According to r²SCAN, Cu3Nb2O8 in P-1 has a total magnetization of 0.00 μB per formula unit.

According to r2SCAN+rVV10, Cs2PbCl2F2 in I4/mmm has a total spin moment of 0.00 μB per formula unit.

At the r²SCAN level, FeCrF5 in P-1 shows a net moment of 0.00 μB/formula unit.

According to SOGGA, Ti4MnSe8 in C2/m has a magnetic moment of 3.42 μB per formula unit.

According to r²SCAN, Nb2V4O9 in P-3c1 has a total spin moment of 0.00 μB per formula unit.

According to r2SCAN+rVV10, Sr3Cd2As2Se2 in R-3m has a magnetic moment per formula unit of 0.00 μB.

According to r²SCAN, Sr3O2 in Cmcm has a magnetic moment of 0.00 μB/formula unit.

At the r²SCAN level, Cs3ErTe3 in C2/m (remark: 4f moments left out) shows a net magnetic moment of 0.00 μB/formula unit.

According to r²SCAN, hexagonal ErSi2 (remark: not the ground state) has a total spin moment per formula unit of 2.76 μB.

At the PBEsol+U level, NdSF in P4/nmm (remark: other calculations of this phase find no net moment) shows a total magnetic moment per formula unit of 3.0 μB.

At the r²SCAN level, PaPS in Pca21 shows a net magnetic moment of 0.00 μB/formula unit.

According to HSE06, ZnGaON in P3m1 has a net moment of 0.00 μB/formula unit.

According to r²SCAN, Sr6Sn2OF in Fm-3m has a magnetic moment per formula unit of 0.00 μB.

According to r2SCAN+rVV10, GaZrS in P4/nmm has a total spin moment of 0.00 μB per formula unit.

According to r2SCAN+U+rVV10, Co(OH)3 in P212121 has a net magnetic moment per f.u. of 0.00 μ_B.

At the r²SCAN level, Li2Nd2Si3 in Cmcm (remark: 4f moments left out) shows a net moment per formula unit of 0.00 μB.

According to r2SCAN+rVV10, C26H32N4NiO4P2S4 in P-1 has a net magnetic moment of 2.00 μB per formula unit.

According to r²SCAN, Mn3InC in Pm-3m (remark: the magnetic order is undecided) has a total spin moment of 0.00 μB per formula unit.

According to r²SCAN, Mg4HfN4 in C2/m has a magnetic moment of 0.00 μB/formula unit.

According to r2SCAN+rVV10, C10H12CoNO7P in P-1 has a total magnetization of 0.00 μB per formula unit.

According to r²SCAN, PuPt in Cmcm (remark: the magnetic order is undecided) has a magnetic moment of 0.00 μB/formula unit.

According to r²SCAN, CaSnTe2 in R-3m has a magnetic moment per formula unit of 0.00 μB.

At the r2SCAN+rVV10 level, Rb2AgBr2Cl2 in Pmm2 shows a net moment of 0.00 μB/formula unit.

According to r²SCAN, LiRhSe2 in R-3m has a net magnetic moment per f.u. of 0.00 μ_B.

At the r²SCAN level, Rb2Na3(N3)5 in C2/m shows a magnetic moment of 0.00 μB/formula unit.

According to r²SCAN, Mn2SnO6 in Pbcn has a net moment of 0.00 μB/formula unit.

At the PBE level, RbCrO2 in R-3m shows a net magnetic moment of 0.00 μB per formula unit.

According to r²SCAN, Mg3TiH8 in Pm-3m has a net moment per formula unit of 0.00 μB.

According to PBE, Th2Al3C4 in P3m1 has a total magnetic moment of 0.00 μB per formula unit.

At the HSE06 level, ZnGa3ON3 in P1 shows a net moment per formula unit of 0.00 μB.

At the r²SCAN level, Sr3Y2P4 in C2/c shows a magnetic moment of 0.00 μB/formula unit.

At the PBE level, Sc2Bi in I4/mmm shows a total spin moment of 0.7 μB/formula unit.